DFT results

Compound, Space group, System, Functional, Remark, Thermopower at 300 K for a doping level of 1e+18 cm⁻³ [μV K⁻¹], Thermopower at 300 K for a doping level of 1e+19 cm⁻³ [μV K⁻¹], Thermopower at 300 K for a doping level of 1e+20 cm⁻³ [μV K⁻¹], Thermopower at 300 K for a doping level of 1e+21 cm⁻³ [μV K⁻¹]
CaC₄O₄, I4₁/amd, holes, r²SCAN with spin–orbit coupling, -, 771, 572, 374, 177
BaZnSn₂F₈, P-1, holes, r²SCAN with spin–orbit coupling, -, 659, 461, 264, 82
K₆Si₂O₇, P2₁/c, holes, r²SCAN with spin–orbit coupling, "The holes are so heavy that they may hop rather than move in bands, which the calculation assumes", 756, 557, 359, 159
La₂PtO₄, Cmce, CB electrons, r²SCAN with spin–orbit coupling, "The undoped crystal's own electrons and holes change the coefficient by 10 μV/K or more up to 10¹⁸ per cm³ at 600 K and up to 10¹⁹ at 900 K, and the second set's often at heavier doping and lower temperature too. Those values hang on the gap, and on giving electrons and holes the same relaxation time. r2SCAN usually makes a gap too narrow. HSE06 gives these bands a gap of 1.76 eV", -666, -467, -267, -62
ZrP2O7, Pa-3, holes, r²SCAN with spin–orbit coupling, "The holes are so heavy that they may hop rather than move in bands, which the calculation assumes", 780, 581, 382, 180
rhombohedral LaWN₃, -, CB electrons, HSE06 with spin–orbit coupling, -, -623, -424, -227, -64
Ag₂GeS₃, Imm2, holes, r²SCAN with spin–orbit coupling, "The undoped crystal's own electrons and holes change the coefficient by 10 μV/K or more up to 10¹⁹ per cm³ at 300 K, up to 10²⁰ at 600 K and up to 10²⁰ at 900 K, and the second set's often at heavier doping and lower temperature too. Those values, of which some even have their sign reversed, hang on the gap, and on giving electrons and holes the same relaxation time. r2SCAN usually makes a gap too narrow. HSE06 gives these bands a gap of 0.80 eV", 71, 348, 175, 33
Ba₂ZnO₃, C2/c, holes, r²SCAN with spin–orbit coupling, -, 721, 523, 325, 130